CuFe3O6 (C2) by DFT-r2SCAN → total spin moment 1.0 μB per formula unit
EuAuIn2 (Cmcm) by DFT-r2SCAN → total magnetic moment 7.07 μB per formula unit